Computed values

GaO3Sc (#12) (gap: HSE06, wavelength: 589, thickness: 500) was studied in an independent-particle absorption spectrum (r2SCAN, shifted to HSE06's gap), where its theoretical optical absorption edge minus bandgap equals 0.06 eV, its index of refraction at 589 nm equals 1.92 and its Δn at 589 nm equals 0.069.
Cu2GeHI3Si (#156) was studied in an independent-particle absorption spectrum (r2SCAN, shifted to HSE06's gap), where its theoretical optical absorption edge minus bandgap equals 0.03 eV, its Δn at 589 nm equals 0.027 and its index of refraction at 589 nm equals 2.71.
As4S3Se3 (#26) was studied in an independent-particle absorption spectrum (r2SCAN, shifted to HSE06's gap), where its theoretical optical absorption edge minus bandgap equals 0.09 eV, its Δn at 589 nm equals 1.503 and its index of refraction at 589 nm equals 4.98. As measured, As4S3Se3 (amorphous) has a refractive index of 2.62 (at 1550 nm).